YBaKSi2O7 (P21/c, monoclinic) by r²SCAN -> K 3p PDOS per atom integrated over occupied states 6.0, barycentre of the filled part of the K 3p band referenced to the valence band edge E_v -11.71 eV, Ba 5p PDOS per atom integrated over occupied states 5.9, barycentre of the filled part of the Ba 5p band referenced to the valence band edge E_v -10.29 eV, Y 4d PDOS per atom integrated over occupied states 1.2, barycentre of the filled part of the Y 4d band referenced to the valence band edge E_v -2.53 eV
VWNiIr (Pmmm) by r²SCAN -> V 3d PDOS per atom integrated over occupied states 3.9, vanadium 3d band centre (filled states only, Fermi level at zero) -2.13 eV, W 5d PDOS per atom integrated over occupied states 5.0, tungsten 5d band centre (filled states only, Fermi level at zero) -3.10 eV, Ni 3d PDOS per atom integrated over occupied states 8.7, nickel 3d band centre (filled states only, Fermi level at zero) -2.33 eV
Al8Fe4Lu (I4/mmm, tetragonal) by r²SCAN -> Al 3p PDOS per atom integrated over occupied states 2.3, aluminum 3p band centre (filled states only, Fermi level at zero) -3.90 eV
Pt6Ba2BP (R-3m, rhombohedral) by r²SCAN -> Ba 5p PDOS per atom integrated over occupied states 6.0, barium 5p band centre (filled states only, Fermi level at zero) -13.17 eV, Pt 5d PDOS per atom integrated over occupied states 9.0, platinum 5d band centre (filled states only, Fermi level at zero) -3.30 eV, B 2p PDOS per atom integrated over occupied states 2.8, boron 2p band centre (filled states only, Fermi level at zero) -4.20 eV